{"formula": "Tl5PbSi3", "sg": "No. 15", "xc": "r2SCAN", "magnetic moment [μB per formula unit]": 0.00}
{"formula": "Cd16Be7RhO24", "sg": "No. 1", "xc": "r2SCAN", "magnetic moment per formula unit [μB]": 0.00}
{"formula": "Sc3ZnC", "sg": "Pm-3m", "xc": "r2SCAN", "net magnetic moment [μB/formula unit]": 0.88}
{"formula": "MgNb2S4", "sg": "No. 6", "xc": "r2SCAN", "total magnetic moment [μB per formula unit]": 0.00}
{"formula": "TaFeNi2", "sg": "No. 139", "xc": "HSE06", "remark": "another spin order may be lower", "total magnetic moment [μB per formula unit]": 2.76}
{"formula": "YbMg2Sb2", "sg": "No. 164", "xc": "r²SCAN+rVV10", "total spin moment per formula unit [μB]": 0.00}
{"formula": "Cs2KZnF6", "sg": "Fm-3m", "xc": "r2SCAN", "magnetic moment [μB/formula unit]": 1.0}
{"formula": "Ca2FeIr4Ge3", "sg": "No. 115", "xc": "r2SCAN", "total spin moment [μB per formula unit]": 0.00}
{"formula": "manganese aluminum", "sg": "No. 123", "xc": "PBEsol", "remark": "other calculations of this phase find no net moment", "magnetic moment [μB per formula unit]": 2.24}
{"formula": "FeAsO4", "sg": "C2221", "xc": "r²SCAN+U+rVV10", "total magnetic moment [μB/formula unit]": 0.00}
{"formula": "MgMn3O(PO4)3", "sg": "No. 11", "xc": "r²SCAN+U", "total spin moment [μB/formula unit]": 0.00}
{"formula": "MnGaGe", "sg": "No. 129", "xc": "HSE06", "remark": "other calculations of this phase find no net moment", "total magnetic moment per formula unit [μB]": 3.76}